Simulation summary

a-Fe55Ta10B35 (at.%) was studied in DFT (r2SCAN) (remark: a learned potential made the glass), where its vibrational entropy (300 K) equals 2.68 k_B per atom and its energy of zero-point motion equals 58.3 meV/atom.

Within r²SCAN+rVV10, melt-quenched amorphous B0.53Mg0.47O0.57N0.46 (remark: a learned potential made the glass) is found to have a vibrational entropy (300 K) of 1.59 k_B per atom and an energy of zero-point motion of 109 meV/atom.

Within DFT (r2SCAN), a-Co59Fe31B10 (at.%) (remark: a learned potential made the glass) is found to have a vibrational entropy (300 K) of 3.27 k_B per atom and an energy of zero-point motion of 42.8 meV/atom.

Within r²SCAN+rVV10, melt-quenched amorphous Ge5Te85Se10 (at.%) (remark: a learned potential made the glass) is found to have a vibrational entropy (300 K) of 6.12 k_B per atom and an energy of zero-point motion of 17.3 meV/atom.

Within r²SCAN+rVV10, melt-quenched amorphous (Ga2O3)0.19(SiO2)0.333(WO3)0.238(ZnO)0.238 (remark: a learned potential made the glass) is found to have a vibrational entropy (300 K) of 2.33 k_B per atom and an energy of zero-point motion of 80.4 meV/atom.

melt-quenched amorphous GeO2–TiO2 (61 mol% GeO2, 39 mol% TiO2) was studied in r²SCAN+rVV10 (remark: a learned potential made the glass), where its vibrational entropy (300 K) equals 2.24 k_B per atom and its energy of zero-point motion equals 77.9 meV/atom.

Within r²SCAN+rVV10, melt-quenched amorphous Y0.83Si0.17O0.74N0.56 (remark: a learned potential made the glass) is found to have a vibrational entropy (300 K) of 2.43 k_B per atom and an energy of zero-point motion of 66.9 meV/atom.

melt-quenched amorphous (Ga2O3)0.418(SnO2)0.582 was studied in r²SCAN+rVV10 (remark: a learned potential made the glass), where its vibrational entropy (300 K) equals 2.31 k_B per atom and its energy of zero-point motion equals 70.4 meV/atom.

Within r²SCAN+rVV10, amorphous Si92Zr8 oxynitride with 84% N (remark: a learned potential made the glass) is found to have a vibrational entropy (300 K) of 1.31 k_B per atom and an energy of zero-point motion of 108 meV/atom.

melt-quenched amorphous Ta2O5–Al2O3–Nb2O5 (80 mol% Ta2O5, 12 mol% Al2O3, 8 mol% Nb2O5) was studied in r²SCAN+rVV10 (remark: a learned potential made the glass), where its vibrational entropy (300 K) equals 2.36 k_B per atom and its energy of zero-point motion equals 73.9 meV/atom.

melt-quenched amorphous (In2O3)0.421(Al2O3)0.167(ZnO)0.254(SnO2)0.159 was studied in r²SCAN+rVV10 (remark: a learned potential made the glass), where its vibrational entropy (300 K) equals 2.45 k_B per atom and its energy of zero-point motion equals 66.9 meV/atom.

Within r²SCAN+rVV10, melt-quenched amorphous Al2O3–Y2O3–K2O (77 mol% Al2O3, 12 mol% Y2O3, 11 mol% K2O) (remark: a learned potential made the glass) is found to have a vibrational entropy (300 K) of 1.90 k_B per atom and an energy of zero-point motion of 83.7 meV/atom.